Formula  Symmetry  Functional  Result
YNi2Rh3  Cmmm  SevenNet-l3i5 (machine-learned potential)  volume of the conventional unit cell 192.4 Å³; number of atoms in the cell 12; volume per atom 16.04 Å³
NaAuTe  P4/nmm  PET-OMAD-S (machine-learned potential)  unit-cell volume 146.7 Å³; number of atoms in the cell 6
rhombohedral CrPt3Si4  R3  DFT (PBEsol)  volume of the conventional unit cell (hexagonal axes, Z = 3) 324.3 Å³
tetragonal U2N2Te  I4/mmm  DFT (PBEsol)  unit cell volume (10 atoms) 181.3 Å³
tetragonal Au5NiAs  P4/mmm  DFT (PBEsol)  volume of the conventional unit cell (7 atoms) 120.8 Å³; volume per atom 17.26 Å³
orthorhombic Y3Zn2  Cmmm  r2SCAN meta-GGA  cell volume 257.2 Å³; number of atoms in the cell 10; volume per atom 25.72 Å³
orthorhombic TiMo  Cmmm  PET-OMat-S (machine-learned potential)  unit-cell volume 63.78 Å³; number of formula units Z 2; volume per atom 15.95 Å³
orthorhombic BiAlO4  Cmmm  r2SCAN meta-GGA  volume of the conventional unit cell (12 atoms) 133.9 Å³; volume per atom 11.16 Å³